{"compound": "Ba2PdPt4Ge3", "space_group": "#115", "method": "r2SCAN meta-GGA", "Pt–Ge nearest-neighbor distance [Å]": 2.51, "Pd–Pt nearest-neighbor distance [Å]": 2.67, "Ba–Pt nearest-neighbor distance [Å]": 3.35}
{"compound": "InNbO3", "space_group": "#148", "method": "r2SCAN+rVV10", "shear modulus G [GPa]": 22, "E [GPa]": 55}
{"compound": "Cu3VS3Te", "space_group": "#160", "method": "LDA+U", "θ_D from the mean sound velocity [K]": 284.6}
{"compound": "LaPdAgSn2", "space_group": "#129", "method": "r2SCAN meta-GGA", "mean Bader charge on lanthanum atoms [e]": 1.57, "mean Bader charge on palladium atoms [e]": -1.04, "mean Bader charge on silver atoms [e]": -0.46, "mean Bader charge on tin atoms [e]": -0.04}
{"compound": "Cu6MgO8", "space_group": "#225", "method": "r2SCAN meta-GGA", "mean Cu spin magnetic moment including the spin polarization it induces [Bohr magnetons]": 0.53}
{"compound": "Mg4MoPt15", "space_group": "P4/mmm", "method": "r2SCAN meta-GGA", "calculated VBM–CBM gap [eV]": 0.0}
{"compound": "CuAu-ordered In0.5Al0.5As", "space_group": "#115", "method": "r2SCAN+rVV10", "bulk elastic modulus [GPa]": 69}
{"compound": "Y2WN4", "space_group": "#62", "method": "the learned potential PET-MAD, at its own relaxed structure and not DFT's", "volume after relaxation with a machine learning potential [Å^3/atom]": 15.42, "MLFF-predicted E_form after MLFF relaxation [eV atom⁻¹]": -1.518, "formation energy with respect to competing phases, with relaxations and energies from the same ML interatomic potential [meV atom⁻¹]": -76}